Calculated properties

| Compound | Space group | Method | Result |
|---|---|---|---|
| Co₃In₂V | P4/mmm | r2SCAN + SOC | orbital moment μ_L of V for spins parallel to the c axis -0.001 μ_B; vanadium orbital moment m_orb for S ∥ a -0.003 μ_B |
| La2MgCo9 | R3m | r2SCAN + SOC | magnetic anisotropy energy density 2.16 MJ/m³; magnetic anisotropy ΔE 0.27 meV per magnetic atom; anisotropy field 6.4 T; dimensionless magnetic hardness (κ) 1.93; BH_max limit 145 kJ/m³; spin magnetization μ₀M 0.85 T |